DFT results

Q: What does r2SCAN meta-GGA give for half-Heusler MgPdSb?
A: The F_vib(50 K) is 27 meV atom⁻¹, the F_vib(100 K) is 23 meV atom⁻¹, the F_vib(200 K) is 2 meV atom⁻¹, the F_vib(298 K) is -30 meV atom⁻¹, the F_vib(600 K) is -172 meV atom⁻¹ and the F_vib(1000 K) is -420 meV atom⁻¹.

Task: estimate the r²SCAN + spin-orbit coupling result for BiMgF5 in No. 71.
Answer: spin splitting of the valence band 0.00 meV, valence-band spin-splitting coefficient α 0.00 eV Å, spin splitting of the conduction band 0.00 meV and CB spin-splitting coefficient α 0.00 eV Å

Q: What does r2SCAN meta-GGA give for Ba2MgZn4Si3 in P-4m2?
A: The formation energy per atom is -0.30 eV per atom.

Q: What does r²SCAN+rVV10 with HSE06 band edges give for a Cl_O center in C6H6N4O3Pb in No. 2 (Wyckoff position 2i (0.21, 0.11, 0.02), chemical potentials set by the decomposition products) (remark: further charges may be stable)?
A: The defect formation energy at mid-gap is 1.35 eV.

Task: estimate the r2SCAN meta-GGA result for KSeO4 in No. 2.
Answer: crystallographic density D_x 2.944 g/cm3, nearest-neighbor distance averaged over all atoms 1.771 angstrom, unit cell dimension a 5.254 angstrom, cell length b 5.983 angstrom, unit-cell parameter c 7.103 angstrom and average nearest-neighbor distance around Se (CN = 3) 1.616 angstrom

Task: estimate the DFT (PBEsol) result for Sc2Mn3Fe in No. 166.
Answer: bulk modulus B_0 171 GPa

Q: What does r2SCAN meta-GGA give for EuGaSn in P63/mmc?
A: The colour parameter L* is 78, the colour parameter a* is 0.00, the CIELAB b* (+ yellow, − blue) is 1 and the CIELAB chroma is 1.

Task: estimate the r2SCAN meta-GGA result for Ti2Pd9Sn in No. 123.
Answer: unscreened Drude plasma energy 2.12 eV, unscreened plasma energy (minimum over polarisation directions) 1.59 eV, LSPR quality factor −ε′/ε″ (λ = 633 nm) 0.04, solar-weighted absorptance of an optically thick sample 36 %, daylight transmission at 10 nm thickness 11 % and hyperbolic window width 0.00 eV